Computed values

Calculations on Hf$_2$Nb$_2$Mn$_6$GaAl (space group P3m1, no. 156) (double counting: fixed, bands: r2scan, kelvin: 600) with r²SCAN+DMFT at 600 K with a fixed double counting yield a magnetic ions' share of the states at the poorer edge of the gap by DMFT, taken as 0 if there is no gap or a wide band sets it of 0.00 %.